First-principles data

## Co$_2$HfSi$_2$ in I4/mmm
DFT (r2SCAN) results
percent change in lattice parameter a per 1% change in volume: 0.34
percent c-axis strain at 1% volumetric strain: 0.31